When Al3 Ga2 P5 (R3m) is calculated with PBEsol, the volume of the unit cell (hexagonal axes) is 610.0 Å³ and the number of formula units Z is 3.